First-principles data

- Li2Ca3Mg2Al2N6 (P21/c): r²SCAN+rVV10 cell volume (Z = 2) 357.3 Å³
- PaO2Cl (Cmcm): r²SCAN+rVV10 cell volume 312.3 Å³, number of atoms in the cell 16